Q: What does PBEsol, quasi-harmonic to first order, at constant pressure, with the electrons' part, if any give for NaCl-type dysprosium antimonide (DySb)?
A: The molar heat capacity C<sub>p</sub> at room temperature using the PBEsol functional is 49.4 J/(mol K).

Q: What does PBEsol, quasi-harmonic to first order, at constant pressure, with the electrons' part, if any give for TbNi₂Sn [Fm3̄m, no. 225]?
A: The molar heat capacity C<sub>p</sub> at room temperature using the PBEsol functional is 103.2 J/(mol K).

Task: estimate the PBEsol, quasi-harmonic to first order, at constant pressure, with the electrons' part, if any result for KBa<sub>7</sub> [Im-3m, no. 229].
Answer: molar heat capacity C<sub>p</sub> at room temperature using the PBEsol functional 209.6 J/(mol K)

Q: What does PBEsol, quasi-harmonic to first order, at constant pressure, with the electrons' part, if any give for Mg<sub>4</sub>Ir<sub>7</sub>As<sub>6</sub> [Im-3m, no. 229]?
A: The molar heat capacity C<sub>p</sub> at room temperature using the PBEsol functional is 410 J/(mol K).

Q: What does PBEsol, quasi-harmonic to first order, at constant pressure give for Ca<sub>3</sub>Au<sub>3</sub>SnAs<sub>2</sub> [P-62m, no. 189]?
A: The molar heat capacity C<sub>p</sub> at room temperature using the PBEsol functional is 226.8 J/(mol K).

Task: estimate the PBEsol, quasi-harmonic to first order, at constant pressure result for Hf<sub>2</sub>MoB<sub>2</sub> [P4/mbm, no. 127].
Answer: molar heat capacity C<sub>p</sub> at room temperature using the PBEsol functional 104.5 J/(mol K)

Task: estimate the PBEsol, quasi-harmonic to first order, at constant pressure, with the electrons' part, if any result for Ca3Pd2Zn4Ga5 [Immm].
Answer: molar heat capacity C<sub>p</sub> at room temperature using the PBEsol functional 351 J/(mol K)

Task: estimate the PBEsol, quasi-harmonic to first order, at constant pressure result for PaTiTc<sub>2</sub> [Fm-3m, no. 225].
Answer: molar heat capacity C<sub>p</sub> at room temperature using the PBEsol functional 99.6 J/(mol K)

Task: estimate the PBEsol, quasi-harmonic to first order, at constant pressure, with the electrons' part, if any result for GdIr<sub>4</sub>B<sub>4</sub> [P4<sub>2</sub>/n, no. 86].
Answer: molar heat capacity C<sub>p</sub> at room temperature using the PBEsol functional 181.8 J/(mol K)

Q: What does PBEsol, quasi-harmonic to first order, at constant pressure, with the electrons' part, if any give for LuYCo<sub>4</sub> [F-43m, no. 216]?
A: The molar heat capacity C<sub>p</sub> at room temperature using the PBEsol functional is 150.0 J/(mol K).

Task: estimate the PBEsol, quasi-harmonic to first order, at constant pressure, with the electrons' part, if any result for NaAgBi<sub>2</sub>S<sub>4</sub> [C2/m, no. 12].
Answer: molar heat capacity C<sub>p</sub> at room temperature using the PBEsol functional 200.8 J/(mol K)

Q: What does PBEsol, quasi-harmonic to first order, at constant pressure, with the electrons' part, if any give for Pd3Pb2S2 [I213]?
A: The molar heat capacity C<sub>p</sub> at room temperature using the PBEsol functional is 170.1 J/(mol K).

Task: estimate the PBEsol, quasi-harmonic to first order, at constant pressure, with the electrons' part, if any result for Li<sub>4</sub>PdHg<sub>2</sub>Cd [I4/mmm, no. 139].
Answer: molar heat capacity C<sub>p</sub> at room temperature using the PBEsol functional 195.2 J/(mol K)

Q: What does PBEsol, quasi-harmonic to first order, at constant pressure, with the electrons' part, if any give for BaSi<sub>2</sub> (barium disilicide) [P6<sub>3</sub>/mmc, no. 194]?
A: The molar heat capacity C<sub>p</sub> at room temperature using the PBEsol functional is 69.6 J/(mol K).

Q: What does PBEsol, quasi-harmonic to first order, at constant pressure, with the electrons' part, if any give for LaRu2P2 [I4/mmm]?
A: The molar heat capacity C<sub>p</sub> at room temperature using the PBEsol functional is 113.5 J/(mol K).

Q: What does PBEsol, quasi-harmonic to first order, at constant pressure give for Ni<sub>3</sub>ZnN [Pm-3m, no. 221]?
A: The molar heat capacity C<sub>p</sub> at room temperature using the PBEsol functional is 111.0 J/(mol K).

Q: What does PBEsol, quasi-harmonic to first order, at constant pressure give for SrPd<sub>2</sub>Si<sub>2</sub> [I4/mmm, no. 139]?
A: The molar heat capacity C<sub>p</sub> at room temperature using the PBEsol functional is 121.0 J/(mol K).

Q: What does PBEsol, quasi-harmonic to first order, at constant pressure, with the electrons' part, if any give for ThOsBN [P4/nmm, no. 129]?
A: The molar heat capacity C<sub>p</sub> at room temperature using the PBEsol functional is 82.0 J/(mol K).

Task: estimate the PBEsol, quasi-harmonic to first order, at constant pressure result for BaC<sub>6</sub> [R-3m, no. 166].
Answer: molar heat capacity C<sub>p</sub> at room temperature using the PBEsol functional 82.6 J/(mol K)

Q: What does PBEsol, quasi-harmonic to first order, at constant pressure, with the electrons' part, if any give for Lu<sub>2</sub>CdSnO<sub>6</sub> [R3, no. 146]?
A: The molar heat capacity C<sub>p</sub> at room temperature using the PBEsol functional is 205 J/(mol K).

Task: estimate the PBEsol, quasi-harmonic to first order, at constant pressure result for LaTiSbO<sub>6</sub> [P312, no. 149].
Answer: molar heat capacity C<sub>p</sub> at room temperature using the PBEsol functional 174.6 J/(mol K)

Task: estimate the PBEsol, quasi-harmonic to first order, at constant pressure result for Zr<sub>6</sub>CoSn<sub>2</sub> [P-62m, no. 189].
Answer: molar heat capacity C<sub>p</sub> at room temperature using the PBEsol functional 224.1 J/(mol K)

Task: estimate the PBEsol, quasi-harmonic to first order, at constant pressure, with the electrons' part, if any result for Sm<sub>2</sub>TlGe<sub>2</sub> [P4/mbm, no. 127].
Answer: molar heat capacity C<sub>p</sub> at room temperature using the PBEsol functional 125.5 J/(mol K)

Task: estimate the PBEsol, quasi-harmonic to first order, at constant pressure, with the electrons' part, if any result for BaB<sub>2</sub>C<sub>4</sub> [Ama2, no. 40].
Answer: molar heat capacity C<sub>p</sub> at room temperature using the PBEsol functional 84.7 J/(mol K)